First-principles data

Bi3AsTe3 (P21/m), substitutional Cl impurity at the Te site / a hydrogen-like model (on r²SCAN+rVV10's band mass) (remark: a hydrogen-like estimate) / HSE06 depth of the defect's deepest level from the nearer band edge: 0.00 eV / EC − ED for Cl (HSE06): 0.00 eV